Calculated properties

- Ni2STe [#8]: GGA-PBEsol unit cell volume 137.4 Å³, number of formula units Z 2
- InRh5Mn2B2 [#127]: r²SCAN unit cell volume 265.4 Å³, number of atoms in the cell 20
- diamond cubic silicon [#227]: GGA-PBE unit cell volume 163.6 Å³, number of atoms in the cell 8
- Mo4ZrHf3Si4 [#6]: GGA-PBEsol unit-cell volume 195.0 Å³, number of formula units Z 1
- Sn4La5 [#12]: GGA-PBEsol unit cell volume 566.2 Å³, number of atoms in the cell 18, volume per atom 31.45 Å³
- Sc2Li2SiGe3O12 [#1]: GGA-PBE cell volume V 245.5 Å³, number of formula units Z 1
- RuTi15S32 [#166]: r2SCANh cell volume V (hexagonal axes, 144 atoms) 2796 Å³
- Ti2CPb [#12]: DFT-LDA cell volume V 120.3 Å³, number of atoms in the cell 8, volume per atom 15.04 Å³
- Zn2P2S6 (zinc phosphorus trisulfide) [#12]: BEEF-vdW unit cell volume 436.0 Å³, number of atoms in the cell 20
- TaFeCSe2 [#156]: BEEF-vdW cell volume 83.97 Å³, number of formula units Z 1
- PdK2C2 [#164]: PET-OMat-S (machine-learned potential) cell volume V (Z = 1) 123.4 Å³
- Mn2ScTaO6 [P21/c]: r2SCAN+U unit cell volume (Z = 2) 225.8 Å³
- BiKTe2 [#166]: HSE volume of the unit cell (hexagonal axes) 443.2 Å³, number of formula units Z 3
- LaLuAsBi [#160]: GGA-PBEsol volume of the conventional unit cell (hexagonal axes, Z = 3) 340.4 Å³, volume per atom 28.36 Å³
- Na5LaMo4O16 [I41/a]: r²SCAN unit cell volume (104 atoms) 1542 Å³
- WTaSi4 [#65]: GGA-PBE cell volume 170.2 Å³, number of formula units Z 2
- ordered Y3GeTe1.5S0.5 [#12]: r2SCAN+rVV10 unit cell volume 635.5 Å³, number of atoms in the cell 24
- Cd2Ir3Zr2 [#166]: r²SCAN unit-cell volume (hexagonal axes, 21 atoms) 396.4 Å³
- Au5Ca2Ge3 [#72]: r²SCAN unit cell volume 825.6 Å³, number of formula units Z 4
- ordered Sn0.5Ge0.25Si0.25 [#24]: GGA-PBEsol cell volume V (16 atoms) 439.4 Å³
- YSc2Rh4Al [P4/mmm]: r²SCAN unit cell volume (Z = 1) 131.8 Å³
- GeSiC [#156]: r²SCAN unit cell volume (6 atoms) 84.07 Å³, volume per atom 14.01 Å³
- Pt2Mo-type Ni2V [#71]: r²SCAN conventional cell volume (Z = 2) 66.54 Å³
- ordered In0.5Al0.5As0.25Sb0.75 [#160]: optB88-vdW unit-cell volume (hexagonal axes, 24 atoms) 751.9 Å³